Q: What does GGA-PBEsol give for L21 LuAu2In?
A: The volume of the unit cell (16 atoms) is 314.1 Å³.

Task: estimate the r2SCAN+rVV10 result for Cd2ZnSe3 in Imm2, orthorhombic.
Answer: unit cell volume 315.2 Å³ and number of atoms in the cell 12

Task: estimate the r²SCAN result for ZnGe3AsF in Imma, orthorhombic.
Answer: volume of the unit cell 492.7 Å³ and number of atoms in the cell 24

Task: estimate the r²SCAN result for NdZnAsO in P63mc, hexagonal.
Answer: unit cell volume (Z = 2) 151.6 Å³

Q: What does GGA-PBEsol give for Nb7Ru in I4/mmm, tetragonal?
A: The unit-cell volume is 270.1 Å³ and the number of formula units Z is 2.

Q: What does GGA-PBEsol give for SrOsO3 in C2/m?
A: The unit cell volume (Z = 4) is 301.2 Å³.

Q: What does r²SCAN give for Pr2Ti3O9 in Pnma, orthorhombic?
A: The cell volume V is 692.7 Å³ and the number of formula units Z is 4.

Q: What does PET-OMat-S+D3(BJ) (machine-learned potential) give for Ga4Se3S in P3m1?
A: The unit-cell volume is 380.0 Å³ and the number of formula units Z is 2.

Task: estimate the GGA-PBEsol result for LiCd2Ti6C3 in Cm, monoclinic.
Answer: conventional cell volume (24 atoms) 348.1 Å³

Q: What does r2SCAN+U+rVV10 give for TiAsO3 in Pmm2, orthorhombic?
A: The unit-cell volume (Z = 1) is 61.70 Å³.

Q: What does r²SCAN give for Ba3Pt2InO9 in P63/mmc, hexagonal?
A: The conventional cell volume is 434.1 Å³ and the number of formula units Z is 2.

Task: estimate the optB88-vdW result for ScGaO3 in Pm-3m, cubic.
Answer: volume of the unit cell 54.32 Å³ and number of formula units Z 1

Q: What does r2SCAN+rVV10 give for ZrTiNi2Ge2 in P-4m2, tetragonal?
A: The cell volume is 94.02 Å³ and the number of atoms in the cell is 6.

Q: What does HSE give for La6BiSbO6 in Cm, monoclinic?
A: The unit-cell volume is 620.7 Å³, the number of atoms in the cell is 28 and the volume per atom is 22.17 Å³.

Task: estimate the PET-OMAD-S (machine-learned potential) result for Sr2ZnPbS4 in P2/m, monoclinic.
Answer: unit-cell volume 191.5 Å³ and number of atoms in the cell 8

Q: What does PBEsol+D3 give for SrCaS2 in R-3m?
A: The unit-cell volume (hexagonal axes, 12 atoms) is 289.6 Å³ and the volume per atom is 24.14 Å³.

Q: What does r²SCAN give for rock-salt barium monosulfide?
A: The unit cell volume (8 atoms) is 268.2 Å³.

Task: estimate the PET-MAD-S 1.6 (machine-learned potential) result for Ag3Cu3Sn2 in Pm.
Answer: cell volume V (Z = 1) 132.1 Å³

Task: estimate the GGA-PBEsol result for SrCu2Se4 in I41/a, tetragonal.
Answer: volume of the unit cell (28 atoms) 669.7 Å³ and volume per atom 23.92 Å³

Task: estimate the PET-OMat-S (machine-learned potential) result for PdPt3Si4 in P-1, triclinic.
Answer: cell volume (16 atoms) 244.2 Å³ and volume per atom 15.26 Å³

Q: What does r2SCAN+rVV10 give for Fe6TlGe in P4/mmm, tetragonal?
A: The cell volume (Z = 1) is 104.8 Å³.

Q: What does r2SCAN+D3(BJ) give for HfZrTi2Se8 in C2/m, monoclinic?
A: The unit cell volume (24 atoms) is 566.6 Å³.

Task: estimate the GGA-PBEsol result for Sr2ScNbO6 in Fm-3m, cubic.
Answer: unit-cell volume (Z = 4) 523.4 Å³ and volume per atom 13.08 Å³

Task: estimate the GGA-PBE result for Ga3AsP2 in P4mm.
Answer: unit cell volume 111.4 Å³, number of formula units Z 1 and volume per atom 18.57 Å³